Calculated properties

We ran r2SCAN+U on potassium manganese plutonium bromide (KMnPuBr6) (P-31c) and found that its magnetic moment per atom is 0.0 Bohr magnetons per atom.

We ran MACE-MPA-0 (machine-learned potential) on BiO6SbSr2 (R-3) (remark: without LO-TO splitting) and found that its highest-frequency Γ mode without LO–TO splitting is 671 1/cm.

When ScTaO4 (scandium orthotantalate) (I-4m2) is calculated with PBEsol, the static dielectric constant is 31.

When A-site-ordered perovskite Cu3Fe4LaO12 is calculated with r2SCAN, the antiferromagnetic ordering temperature is 566 K, the T_MFA is 781 K, the Curie–Weiss θ is -806 K, the total magnon bandwidth W_mag is 92 meV and the spin-wave velocity along the fastest direction is 29 km/s. In experiments on Cu3Fe4LaO12 (Im-3), the Néel temperature is 360 K (A-site-ordered quadruple perovskite, coincides with Cu-Fe charge-transfer transition).

We ran r2SCAN+rVV10 on Ag2GaTeSe4 (P1) and found that its plasma energy ħω_p is 1.75 eV, its root-mean-square Fermi velocity is 2.75 ×10⁵ m/s, its ρ0 × λ is 46.6 ×10⁻¹⁶ Ω m², its minimum plasma frequency is 1.17 eV, its max. plasma freq. is 2.20 eV and its ρλ along the most favorable axis is 30.6 ×10⁻¹⁶ Ω m².

We ran r2SCAN+rVV10 on Li3Pb2NpSe6 (C2/m) and found that its principal component of the electric field gradient at the lead site is 1.87 ×10²¹ V/m² and its asymmetry parameter of the electric field gradient at Pb is 0.29.

We ran r2SCAN on RbLaTa2O7 (P4/mmm) and found that its incompressibility is 87 GPa.

We ran r2SCAN on the Zr-Cu-Al compound Zr5CuAl2 (Pbam) and found that its free-carrier plasma energy without interband screening is 2.17 eV, its unscreened plasma energy (minimum over polarisation directions) is 1.90 eV, its energy of the lowest-lying plasmon is 15.52 eV, its −ε′/ε″ (633 nm) is 0.07, its absorptance averaged over the solar spectrum in the opaque limit is 42 % and its light transmittance τv of a 10 nm layer is 22 %.

When AsS4Y6 (Cmcm) (using the Sc6AsS4 cell parameters) is calculated with r2SCAN, the theoretical band-gap energy is 0.0 eV.

When cesium manganese uranium telluride (Cs2MnU2Te6) (C2/m) is calculated with r2SCAN+rVV10, the cell volume per atom is 41 Å³ per atom.

When lanthanum tantalum germanide (LaTaGe3) (P63/mmc) is calculated with r2SCAN, the magnitude of the Ta quadrupole coupling constant is 1333 MHz, the frequency of the uppermost Ta NQR line is 286 MHz, the principal component of the electric field gradient at the germanium site is 5.22 ×10²¹ V/m², the asymmetry parameter of the electric field gradient at Ge is 0.47, the magnitude of the Ge quadrupole coupling constant is 24.7 MHz and the frequency of the uppermost Ge NQR line is 4.05 MHz.

We ran r2SCAN+rVV10 on BiAs (bismuth arsenide) (Pnma) and found that its theoretical density is 8.30 g/cm³, its energy above the convex hull of competing phases is 43 meV atom⁻¹, its cohesive energy is 2.81 eV per atom and its DOS(EF) is 0.03 per eV per atom.